Computed values

At the r2SCAN level, Ca4CuAg (C2/c) shows a Cu 3d electron count per atom (filled states) of 9.9, an occupied Cu 3d band center relative to the Fermi level of -2.97 eV, an Ag 4d electron count per atom (filled states) of 9.9 and an occupied Ag 4d band center relative to the Fermi level of -5.11 eV.

According to r2SCAN, MgRh2Ge2 (I4/mmm) has a Rh 4d electron count per atom (filled states) of 8.5, an occupied Rh 4d band center relative to the Fermi level of -3.10 eV, a Ge 4s electron count per atom (filled states) of 1.4, an occupied Ge 4s band center relative to the Fermi level of -9.53 eV, a Ge 4p electron count per atom (filled states) of 3.0 and an occupied Ge 4p band center relative to the Fermi level of -4.18 eV.

According to r2SCAN+U, Sc2InPuO8 (Cmmm) has a Sc 3d electron count per atom (filled states) of 1.1, a VBM-referenced center of mass of the occupied Sc 3d partial DOS of -2.36 eV, an In 5s electron count per atom (filled states) of 0.5, a VBM-referenced center of mass of the occupied In 5s partial DOS of -4.87 eV, an In 5p electron count per atom (filled states) of 0.7 and a VBM-referenced center of mass of the occupied In 5p partial DOS of -3.08 eV.

At the r2SCAN level, LaY2Au (Pnma) shows a La 5d electron count per atom (filled states) of 2.4, an occupied La 5d band center relative to the Fermi level of -1.24 eV, a La 4f electron count per atom (filled states) of 0.1, an occupied La 4f band center relative to the Fermi level of -1.27 eV, an Y 4d electron count per atom (filled states) of 1.9 and an occupied Y 4d band center relative to the Fermi level of -1.27 eV.

According to r2SCAN, Ba2CaMg (Imm2) has a Ba 5p electron count per atom (filled states) of 6.0 and an occupied Ba 5p band center relative to the Fermi level of -14.50 eV.

According to r2SCAN+U, MgVAs2O7 (P21/c) has a V 3d electron count per atom (filled states) of 3.0, a VBM-referenced center of mass of the occupied V 3d partial DOS of -3.14 eV, an As 4s electron count per atom (filled states) of 1.0, a VBM-referenced center of mass of the occupied As 4s partial DOS of -8.09 eV, an As 4p electron count per atom (filled states) of 1.4 and a VBM-referenced center of mass of the occupied As 4p partial DOS of -5.35 eV.

At the r2SCAN level, Sr2NiIrAl4 (Amm2) shows a Ni 3d electron count per atom (filled states) of 9.0, an occupied Ni 3d band center relative to the Fermi level of -1.93 eV, an Ir 5d electron count per atom (filled states) of 8.4, an occupied Ir 5d band center relative to the Fermi level of -2.82 eV, an Al 3p electron count per atom (filled states) of 2.5 and an occupied Al 3p band center relative to the Fermi level of -2.78 eV.

According to r2SCAN, YbFe4Ge2 (P42/mnm) has an Yb 5d electron count per atom (filled states) of 2.3, an occupied Yb 5d band center relative to the Fermi level of -3.42 eV, an Yb 4f electron count per atom (filled states) of 13.6, an occupied Yb 4f band center relative to the Fermi level of -0.39 eV, a Fe 3d electron count per atom (filled states) of 6.7 and an occupied Fe 3d band center relative to the Fermi level of -2.75 eV.

At the r2SCAN+rVV10 level, C20H32MnN6O12 (P-1) shows a N 2p electron count per atom (filled states) of 3.3, a VBM-referenced center of mass of the occupied N 2p partial DOS of -6.20 eV, a H 1s electron count per atom (filled states) of 0.6, a VBM-referenced center of mass of the occupied H 1s partial DOS of -6.81 eV, a Mn 3d electron count per atom (filled states) of 5.2 and a VBM-referenced center of mass of the occupied Mn 3d partial DOS of -1.77 eV.

According to r2SCAN, YCoGa3 (Pm-3m) has a Ga 4p electron count per atom (filled states) of 2.1 and an occupied Ga 4p band center relative to the Fermi level of -3.53 eV.

According to r2SCAN, Sr2Ir4Ge3Sb (P-4m2) has a Sb 5s electron count per atom (filled states) of 1.6, an occupied Sb 5s band center relative to the Fermi level of -10.48 eV, a Sb 5p electron count per atom (filled states) of 3.3 and an occupied Sb 5p band center relative to the Fermi level of -4.41 eV.

At the r2SCAN level, HfRh6SiP3 (P-6) shows a Hf 5d electron count per atom (filled states) of 2.9, an occupied Hf 5d band center relative to the Fermi level of -3.60 eV, a Rh 4d electron count per atom (filled states) of 8.2, an occupied Rh 4d band center relative to the Fermi level of -3.43 eV, a Si 3p electron count per atom (filled states) of 2.7 and an occupied Si 3p band center relative to the Fermi level of -4.86 eV.

At the r2SCAN level, Na2PbTeO6 (Pnn2) shows a Te 5p electron count per atom (filled states) of 1.3, a VBM-referenced center of mass of the occupied Te 5p partial DOS of -4.73 eV, an O 2p electron count per atom (filled states) of 5.0 and a VBM-referenced center of mass of the occupied O 2p partial DOS of -1.89 eV.

According to r2SCAN+U, AlCrF5 (Immm) has an Al 3p electron count per atom (filled states) of 0.5, a VBM-referenced center of mass of the occupied Al 3p partial DOS of -8.06 eV, a Cr 3d electron count per atom (filled states) of 4.3, a VBM-referenced center of mass of the occupied Cr 3d partial DOS of -1.81 eV, a F 2p electron count per atom (filled states) of 5.7 and a VBM-referenced center of mass of the occupied F 2p partial DOS of -6.62 eV.

At the r2SCAN level, Ti4FeRh3 (P4/mmm) shows a Ti 3d electron count per atom (filled states) of 2.8, an occupied Ti 3d band center relative to the Fermi level of -2.55 eV, a Fe 3d electron count per atom (filled states) of 6.9, an occupied Fe 3d band center relative to the Fermi level of -2.19 eV, a Rh 4d electron count per atom (filled states) of 8.3 and an occupied Rh 4d band center relative to the Fermi level of -3.49 eV.

At the r2SCAN level, KCa(NH2)3 (P21/c) shows a K 3p electron count per atom (filled states) of 6.0, a VBM-referenced center of mass of the occupied K 3p partial DOS of -13.33 eV, a N 2p electron count per atom (filled states) of 4.5, a VBM-referenced center of mass of the occupied N 2p partial DOS of -2.74 eV, a H 1s electron count per atom (filled states) of 0.4 and a VBM-referenced center of mass of the occupied H 1s partial DOS of -5.85 eV.

According to r2SCAN, ErMnGe (Pnma) has an Er 5d electron count per atom (filled states) of 2.2, an occupied Er 5d band center relative to the Fermi level of -2.36 eV, a Mn 3d electron count per atom (filled states) of 5.5, an occupied Mn 3d band center relative to the Fermi level of -3.12 eV, a Ge 4s electron count per atom (filled states) of 1.4 and an occupied Ge 4s band center relative to the Fermi level of -9.07 eV.

According to r2SCAN, PrZn2 (Imma) has a Pr 5d electron count per atom (filled states) of 2.9, an occupied Pr 5d band center relative to the Fermi level of -1.72 eV, a Zn 3d electron count per atom (filled states) of 9.9 and an occupied Zn 3d band center relative to the Fermi level of -7.20 eV.

According to r2SCAN, La3Pt13B2 (P6/mmm) has a La 5d electron count per atom (filled states) of 2.0, an occupied La 5d band center relative to the Fermi level of -3.50 eV, a La 4f electron count per atom (filled states) of 0.2, an occupied La 4f band center relative to the Fermi level of -2.44 eV, a Pt 5d electron count per atom (filled states) of 8.9 and an occupied Pt 5d band center relative to the Fermi level of -3.47 eV.

According to r2SCAN, hexagonal yttrium oxysulphide has an Y 4d electron count per atom (filled states) of 1.4, a VBM-referenced center of mass of the occupied Y 4d partial DOS of -2.88 eV, an O 2p electron count per atom (filled states) of 4.9, a VBM-referenced center of mass of the occupied O 2p partial DOS of -2.60 eV, a S 3p electron count per atom (filled states) of 4.8 and a VBM-referenced center of mass of the occupied S 3p partial DOS of -1.51 eV.

According to r2SCAN+rVV10, KAcTe4 (P4/nbm) has a K 3p electron count per atom (filled states) of 6.0, a VBM-referenced center of mass of the occupied K 3p partial DOS of -14.28 eV, an Ac 6d electron count per atom (filled states) of 2.0, an Ac 5f electron count per atom (filled states) of 0.4, a VBM-referenced center of mass of the occupied Ac 5f partial DOS of -3.05 eV and a Te 5s electron count per atom (filled states) of 1.8.

According to r2SCAN, Sc3Ir6Si5 (Pmmn) has a Sc 3d electron count per atom (filled states) of 1.9, an occupied Sc 3d band center relative to the Fermi level of -2.74 eV, an Ir 5d electron count per atom (filled states) of 8.1, an occupied Ir 5d band center relative to the Fermi level of -3.68 eV, a Si 3p electron count per atom (filled states) of 2.9 and an occupied Si 3p band center relative to the Fermi level of -4.73 eV.

At the r2SCAN level, TaCuGa (Amm2) shows a Ga 4p electron count per atom (filled states) of 2.5 and an occupied Ga 4p band center relative to the Fermi level of -4.06 eV.

According to r2SCAN, Au4Ge2Bi3 (P-1) has a Bi 6s electron count per atom (filled states) of 1.9, an occupied Bi 6s band center relative to the Fermi level of -10.98 eV, a Bi 6p electron count per atom (filled states) of 3.1 and an occupied Bi 6p band center relative to the Fermi level of -3.22 eV.